r2SCAN meta-GGA run on RbPO3 [Pnma] finished: unit cell volume = 354.0 Å³, number of formula units Z = 4, volume per atom = 17.70 Å³